Calculated properties

[HSE06] m-zirconium(IV) oxide, chlorine–silicon defect pair (ClO–SiZr): metastable transition level above valence band (+2/+1) = 0.43 eV, metastable transition level below conduction band (+2/+1) = 4.78 eV, metastable transition level above valence band (+1/0) = 4.98 eV, metastable transition level above valence band (0/-1) = 4.76 eV, metastable transition level below conduction band (0/-1) = 0.45 eV